* CuTi$_2$Se$_4$ (copper titanium selenide) in C2/m, No. 12: r²SCAN energy above the ground-state hull 41 meV/atom, cohesive energy per atom 4.41 eV atom⁻¹, Fermi-level density of states 0.53 per eV per atom, band value of the electronic specific heat coefficient 8.75 mJ/(mol K²), ρ 5.75 g/cm³